DFT results

PdAsSe (No. 198) / r2SCAN meta-GGA / phonon energy at 50% accumulation of the 77 K electrical resistivity 14 meV
Ca2Pt2Ga (C2/c) / r2SCAN meta-GGA / phonon energy at 50% accumulation of the 77 K electrical resistivity 11 meV
ErNiAl4 (Cmcm) / r2SCAN meta-GGA / phonon energy at 50% accumulation of the 77 K electrical resistivity 13 meV